First-principles data

We ran DFT (r2SCAN) on ScCu8Au3 in P3m1 and found that its L* (CIELAB colour) is 81, its CIELAB a* is 3, its yellowness (b*) is -2 and its C* is 4.
We ran DFT (r2SCAN) on Cu5Au in Cm and found that its L* (CIELAB colour) is 85, its CIELAB a* is 0.00, its yellowness (b*) is 5 and its C* is 5.
When YMg2Sn2 in P4/mmm is calculated with DFT (r2SCAN), the L* (CIELAB colour) is 81, the CIELAB a* is -2, the yellowness (b*) is 5 and the C* is 5.
When ZrZnSb2 in Amm2 is calculated with DFT (r2SCAN), the L* (CIELAB colour) is 78, the CIELAB a* is -3, the yellowness (b*) is 4 and the C* is 5.
When Ca2Pd4AlSn3 in P-4m2 is calculated with DFT (r2SCAN), the L* (CIELAB colour) is 85, the CIELAB a* is -7, the yellowness (b*) is 13 and the C* is 15.
When V3Mn3Si2 in R32 is calculated with DFT (r2SCAN), the L* (CIELAB colour) is 81, the CIELAB a* is -1, the yellowness (b*) is 1 and the C* is 1.
When CaIrZnGe2 in I-4m2 is calculated with DFT (r2SCAN), the L* (CIELAB colour) is 70, the CIELAB a* is -4, the yellowness (b*) is -3 and the C* is 5.
We ran DFT (r2SCAN) on La6Cu5Au in Immm and found that its L* (CIELAB colour) is 78, its CIELAB a* is -6, its yellowness (b*) is 4 and its C* is 7.
When Y2Pd3PtAl4 in P-4m2 is calculated with DFT (r2SCAN), the L* (CIELAB colour) is 82, the CIELAB a* is 4, the yellowness (b*) is 16 and the C* is 17.
We ran DFT (r2SCAN) on TiW in Pmmn and found that its L* (CIELAB colour) is 79, its CIELAB a* is -1, its yellowness (b*) is 3 and its C* is 3.
We ran DFT (r2SCAN) on CaPdAl3 in Pnma and found that its L* (CIELAB colour) is 79, its CIELAB a* is 0.00, its yellowness (b*) is 0.00 and its C* is 1.
We ran DFT (r2SCAN) on Ti8Au2C3N3 in P-3m1 and found that its L* (CIELAB colour) is 78, its CIELAB a* is 0.00, its yellowness (b*) is 9 and its C* is 9.
We ran DFT (r2SCAN) on Mg3PdCu2 in P4/mmm and found that its L* (CIELAB colour) is 90, its CIELAB a* is -4, its yellowness (b*) is 7 and its C* is 8.
We ran DFT (r2SCAN) on BaPdZnSn2 in I-4m2 and found that its L* (CIELAB colour) is 79, its CIELAB a* is -6, its yellowness (b*) is 2 and its C* is 6.
When TiFe6Si5 in Immm is calculated with DFT (r2SCAN), the L* (CIELAB colour) is 75, the CIELAB a* is 0.00, the yellowness (b*) is -2 and the C* is 2.
We ran r2SCAN+rVV10 on NbW2MoS8 in Pmm2 and found that its L* (CIELAB colour) is 65, its CIELAB a* is 1, its yellowness (b*) is -7 and its C* is 7.
When CaAgBi2 in P4/mmm is calculated with r2SCAN+rVV10, the L* (CIELAB colour) is 84, the CIELAB a* is 3, the yellowness (b*) is 8 and the C* is 9.
When B33 nitinol is calculated with DFT (r2SCAN), the L* (CIELAB colour) is 77, the CIELAB a* is 2, the yellowness (b*) is -1 and the C* is 2.
We ran DFT (r2SCAN) on MgAg5Ga6 in C2/m and found that its L* (CIELAB colour) is 93, its CIELAB a* is 0.00, its yellowness (b*) is 0.00 and its C* is 0.00.
When SrAg2Zn in Pnma is calculated with DFT (r2SCAN), the L* (CIELAB colour) is 86, the CIELAB a* is 1, the yellowness (b*) is 4 and the C* is 4.
When NbCuSi in P4/nmm is calculated with DFT (r2SCAN), the L* (CIELAB colour) is 76, the CIELAB a* is 2, the yellowness (b*) is 1 and the C* is 2.
We ran DFT (r2SCAN) on Ca2Pt3InGe4 in P-4m2 and found that its L* (CIELAB colour) is 73, its CIELAB a* is 2, its yellowness (b*) is 3 and its C* is 4.
When Zr4Si3Sb5 in P-4m2 is calculated with DFT (r2SCAN), the L* (CIELAB colour) is 78, the CIELAB a* is -3, the yellowness (b*) is 0.00 and the C* is 3.
When BiTiGeO6 in P-31c is calculated with DFT (r2SCAN), the L* (CIELAB colour) is 53, the CIELAB a* is 0.00, the yellowness (b*) is -6 and the C* is 6.